Calculated properties

KNaHgSe2 (P2/c) by r²SCAN+rVV10 → field gradient Vzz (K) 1.50 ×10²¹ V/m², field gradient's asymmetry (K) 0.77, quadrupole coupling size (K) 2.18 MHz, highest NQR line (K) 1.19 MHz, field gradient Vzz (Na) 0.86 ×10²¹ V/m², field gradient's asymmetry (Na) 0.18
LaY<sub>3</sub>P<sub>4</sub> (Cmmm) by r2SCAN → field gradient Vzz (La) 0.10 ×10²¹ V/m², field gradient's asymmetry (La) 0.40, quadrupole coupling size (La) 0.476 MHz, highest NQR line (La) 0.100 MHz